* SnPtS4 [P2/m]: PET-OMAD-S+D3(BJ) (machine-learned potential) unit-cell volume 111.1 Å³, number of formula units Z 1
* macedonite (lead titanate): TPSS unit-cell volume 62.37 Å³, number of atoms in the cell 5, volume per atom 12.47 Å³
* ordered Na0.5K2.5P [P3m1]: r2SCAN-L unit-cell volume (8 atoms) 264.8 Å³, volume per atom 33.10 Å³
* LaBi3 [Pm-3m]: LDA unit-cell volume (4 atoms) 117.3 Å³, volume per atom 29.32 Å³
* Sr4MgRh [C2/c]: r²SCAN unit-cell volume (Z = 4) 909.8 Å³, volume per atom 37.91 Å³
* KLiWCl6 [F-43m]: WC unit-cell volume 859.2 Å³, number of atoms in the cell 36
* TaRuCoAl [F-43m]: PBEsol unit-cell volume 218.7 Å³, number of formula units Z 4, volume per atom 13.67 Å³
* antiperovskite Co3CuN: LAK unit-cell volume (5 atoms) 54.83 Å³
* BaCdPF [P63mc]: r²SCAN unit-cell volume 194.4 Å³, number of formula units Z 2
* WMoS2Te2 [P3m1]: PBE+D3(BJ) unit-cell volume 122.1 Å³, number of atoms in the cell 6
* CaPd2P2 [I4/mmm]: r²SCAN unit-cell volume (10 atoms) 167.9 Å³
* boron phosphide (BP) [P63/mmc]: GFN1-xTB (tight binding) (remark: doubtful: it relaxed to a cell whose proportions differ from the given one's by over 8%) unit-cell volume (4 atoms) 42.66 Å³, volume per atom 10.66 Å³